Simulation summary

Within SOGGA, Co4Ba4SiGe3 [I4mm, no. 107] (remark: doubtful: it includes the strain energy of another functional's geometry) is found to have a BaCoSi–BaCoGe mixing energy (P4/nmm endmembers as reference) of 0.061 meV/atom.